According to r²SCAN+rVV10 with HSE06 band edges, antisite Te on the Cd sublattice (Te_{Cd}) in ordered Mg0.5Cd0.5Te [Pmn2_1, #31] (Δμ at the growth limit of lowest defect ΔHf) has a charge-state +2 formation energy (EF at the VB maximum) of 0.76 eV, a charge-state +1 formation energy (EF at the VB maximum) of 0.99 eV, a charge-state 0 formation energy (EF at the VB maximum) of 1.58 eV, a charge-state -1 formation energy (EF at the VB maximum) of 3.16 eV and a charge-state -2 formation energy (EF at the VB maximum) of 4.53 eV.
At the r²SCAN with HSE06 band edges level, a substitutional Cl impurity at the O site (Cl_{O}) in ZnGa2O4 [Imma, #74] (Wyckoff 8i, x = 0.24, y = 0.25, z = 1.0, growth conditions giving the defect its lowest formation energy) (remark: further charges may be stable) shows a charge-state 0 formation energy (EF at the VB maximum) of 2.87 eV.
According to r²SCAN with HSE06 band edges, a substitutional Na impurity at the Ge site (Na_{Ge}) in zinc-blende Ge0.5Si0.5 (Δμ at the growth limit of lowest defect ΔHf) (remark: further charges may be stable) has a charge-state 0 formation energy (EF at the VB maximum) of 4.90 eV, a charge-state -1 formation energy (EF at the VB maximum) of 4.93 eV, a charge-state -2 formation energy (EF at the VB maximum) of 5.67 eV and a charge-state -3 formation energy (EF at the VB maximum) of 6.84 eV.
At the r²SCAN with HSE06 band edges level, a substitutional As impurity at the Te site (As_{Te}) in cubic RuTe2 (Δμ at the growth limit of lowest defect ΔHf) shows a charge-state +1 formation energy (EF at the VB maximum) of 0.80 eV and a charge-state -1 formation energy (EF at the VB maximum) of 1.79 eV.